{"formula": "CuIrF6", "sg": "C2/c", "xc": "DFT (r2SCAN)", "energy of formation [eV/atom]": -1.73}
{"formula": "Ti5MoGa2", "sg": "P-4m2", "xc": "DFT (r2SCAN)", "magnetisation [T]": 0.20, "spin polarisation at Fermi level [%]": 18}
{"formula": "Pb3MnBr6Cl2", "sg": "C2/m", "xc": "r2SCAN+U+rVV10", "sizes of spin moments (with spin-orbit coupling, Mn) [μB]": 4.56}
{"formula": "cubic Ra₂ScIrO₆", "sg": "Fm-3m, no. 225", "xc": "DFT (r2SCAN)", "theoretical band gap [eV]": 0.00}
{"formula": "CePt2", "sg": "Fd-3m", "xc": "DFT (r2SCAN)", "states at the Fermi level per eV per atom of its element (Ce 5d)": 0.30, "states at the Fermi level per eV per atom of its element (Ce 4f)": 0.59, "states at the Fermi level per eV per atom of its element (Pt 5d)": 0.10}
{"formula": "P3-NaVS₂", "xc": "DFT (r2SCAN)", "mean on site force constant (Na) [N/m]": 39, "mean on site force constant (V) [N/m]": 129, "mean on site force constant (S) [N/m]": 119}
{"formula": "monoclinic CaRuAl₁₁", "sg": "C2/m, no. 12", "xc": "DFT (r2SCAN)", "interband ε2 (3 eV)": 18, "interband ε2 (5 eV)": 5.5}
{"formula": "orthorhombic CuZn", "sg": "Pnma, no. 62", "measured": "CuZn (Pm-3m): formation enthalpy -24.1 kJ/mol (ordered)", "xc": "DFT (r2SCAN)", "energy of formation [eV/atom]": -0.10}